Simulation summary

| compound | functional | remark | result |
|---|---|---|---|
| I4̄2d AgAlTe₂ (101)/R3̄m CuInO₂ (011̄2) junction | r2SCAN+rVV10 with HSE06 band edges | - | valence offset (film less substrate) 0.724 eV; conduction offset (film less substrate) 0.999 eV |
| amorphous Ge48Sb9Se31S12 | r2SCAN with HSE06's shift | a learned potential made the glass; this method failed a lab check: Tauc gap, between like materials | calculated Tauc gap 0.719 eV |